DFT results

CuIn₃Sb₂Te₂ (P4̄m2), carriers: electrons by HSE06 hybrid DFT => minimum eigenvalue of the electron effective mass tensor at the HSE06 level 0.05 m_e, largest principal electron effective mass (HSE06) 0.05 m_e, assured m*_DOS,e (HSE06) 0.04 m_e, HSE06 Fermi surface complexity factor for electrons 0.8, assured N_v*K* for electrons (HSE06) 0.8, minimum vertical separation between the two lowest conduction bands near the CBM (HSE06) 1.39 eV